First-principles data

Compound	Space group	Functional	R(450 nm) [%]	R(550 nm) [%]	R(633 nm) [%]	R(650 nm) [%]
AmZn5	P6/mmm	r2SCAN	59	57	58	58
Au₆Sr₂Si	#225	r2SCAN	67	59	50	47
Zn₉Ag₂Sc₃	#71	r2SCAN	48	58	65	66
Zr2CBi2	R-3m	r²SCAN+rVV10	52	56	56	58
AuNb₄C₂O	#187	r2SCAN	49	56	59	60
In₂LaSb	#123	r²SCAN+rVV10	57	64	73	73
PtTh₂P₂	#194	r2SCAN	32	38	47	49
Cu₂Hf	#191	r2SCAN	51	64	65	65
SnZr₄N₃	#194	r2SCAN	56	70	64	64
Ba2Cu3AuSb4	P-4m2	r2SCAN	49	46	38	37
Zn₂Cu₄Sc₃	#12	r2SCAN	44	54	60	61
In₃La	#194	r2SCAN	67	72	73	73
ScTiAl2	P4/mmm	r2SCAN	49	51	50	50
Zn₅Ag₄Sr₂	#69	r2SCAN	62	66	66	67
Ba2Au4ZnSn3	P-4m2	r2SCAN	51	59	58	58
PdHf₂	#139	r2SCAN	54	55	63	62
Zn₂Ni₃Sc₂	#166	r2SCAN	44	51	51	49
IrCaAs	#63	r2SCAN	48	53	56	55
Ga₂InRh	#63	r2SCAN	54	51	55	57
AuPt₅Mg₂	#55	r2SCAN	64	69	63	62
SnAuSe₄	#12	r²SCAN+rVV10	50	56	59	59
Sn₂AlCa₂	#12	r2SCAN	55	50	49	50
InRhEr₄	#216	r2SCAN	56	48	47	49
Zn₃Au₄AgBa₂	#115	r2SCAN	69	64	62	61
Al₂Zn₂Cu₃	#166	r2SCAN	54	53	52	58
Al₂Zn₁₅Mg₂	#166	r2SCAN	81	80	78	78
FeSc₂Y	#123	r2SCAN	46	51	53	54
Au₁₀Ag₂Sr	#69	r2SCAN	47	66	74	75
SrLa3Zn4	P4/mmm	r2SCAN	63	64	58	58
RhNi₂P	#63	r2SCAN	49	56	56	57
AlTi₄Si₇	#119	r2SCAN	51	53	54	54
NiLa₅Ge₃	#193	r2SCAN	50	50	49	49